DFT results

Sc2WCoOs4B2 [P4/mbm] by PBEsol, quasi-harmonic to first order, at constant pressure, with the electrons' part, if any => Cp at 300 K (PBEsol) 223 J/(mol K)
tetragonal Cu2 Ni1 Zn1 [P4/mmm, no. 123] by PBEsol, quasi-harmonic to first order, at constant pressure, with the electrons' part, if any => Cp at 300 K (PBEsol) 96.8 J/(mol K)
hexagonal Fe1 Ga2 Zr6 [P-62m, no. 189] by PBEsol, quasi-harmonic to first order, at constant pressure, with the electrons' part, if any => Cp at 300 K (PBEsol) 224.1 J/(mol K)
Fe9BeAl17 [I4mm] by PBEsol, quasi-harmonic to first order, at constant pressure, with the electrons' part, if any => Cp at 300 K (PBEsol) 583 J/(mol K)
monoclinic Co3 Pd2 Ru1 [P2_1/m, no. 11] by PBEsol, quasi-harmonic to first order, at constant pressure, with the electrons' part, if any => Cp at 300 K (PBEsol) 148.2 J/(mol K)
hexagonal Al1 Sc2 [P6_3/mmc, no. 194] by PBEsol, quasi-harmonic to first order, at constant pressure, with the electrons' part, if any => Cp at 300 K (PBEsol) 72.9 J/(mol K)
cubic Al6 Ga6 Li1 Tb4 [Im-3m, no. 229] by PBEsol, quasi-harmonic to first order, at constant pressure, with the electrons' part, if any => Cp at 300 K (PBEsol) 406 J/(mol K)
C15 LuCo2 by PBEsol, quasi-harmonic to first order, at constant pressure, with the electrons' part, if any => Cp at 300 K (PBEsol) 75.0 J/(mol K)
monoclinic Cr2 Nb1 O14 Sb1 Y4 [C2, no. 5] by PBEsol, quasi-harmonic to first order, at constant pressure, with the electrons' part, if any => Cp at 300 K (PBEsol) 431 J/(mol K)
tetragonal C2 Co1 U1 [P4/nmm, no. 129] by PBEsol, quasi-harmonic to first order, at constant pressure, with the electrons' part, if any => Cp at 300 K (PBEsol) 80.0 J/(mol K)
tetragonal LaC2 [I4/mmm] by PBEsol, quasi-harmonic to first order, at constant pressure, with the electrons' part, if any => Cp at 300 K (PBEsol) 60.0 J/(mol K)
Hf2SnC MAX phase by PBEsol, quasi-harmonic to first order, at constant pressure, with the electrons' part, if any => Cp at 300 K (PBEsol) 87.6 J/(mol K)
CuAlTe2 [I-42d] by PBEsol, quasi-harmonic to first order, at constant pressure, with the electrons' part, if any => Cp at 300 K (PBEsol) 94.4 J/(mol K)
orthorhombic Ge2 Sc7 Te2 [Imm2, no. 44] by PBEsol, quasi-harmonic to first order, at constant pressure, with the electrons' part, if any => Cp at 300 K (PBEsol) 272 J/(mol K)
orthorhombic O3 Sr1 Zn2 [Cmc2_1, no. 36] by PBEsol, quasi-harmonic to first order, at constant pressure, with the electrons' part, if any => Cp at 300 K (PBEsol) 126.0 J/(mol K)
monoclinic O11 Ti6 [C2/m, no. 12] by PBEsol, quasi-harmonic to first order, at constant pressure, with the electrons' part, if any => Cp at 300 K (PBEsol) 332 J/(mol K)